Simulation summary

[r2SCAN+rVV10] Cs2DyPu2S6 (space group C2/m, #12): unit cell volume = 691.7 Å³, number of atoms in the cell = 22
[PET-OMat-S (machine-learned potential)] LaYGa2 (space group P4/mmm, #123): unit cell volume = 99.12 Å³, number of formula units Z = 1, volume per atom = 24.78 Å³
[r²SCAN] Zr3Ir3PbBi2 (space group Imm2, #44): cell volume (18 atoms) = 401.8 Å³
[GGA-PBEsol] InHF2 (space group P4/mmm): unit cell volume = 64.89 Å³, number of formula units Z = 1, volume per atom = 16.22 Å³